r2SCAN+rVV10 predicts that rhombohedral Ba₈Te₄Se₃S (R-3m) (at a temperature of 300 K) has a lattice contribution to the thermal conductivity parallel to a of 3.4 W/(m K), a lattice contribution to the b-axis thermal conductivity of 3.4 W/(m K) and a LTC along the c-axis of 4.5 W/(m K).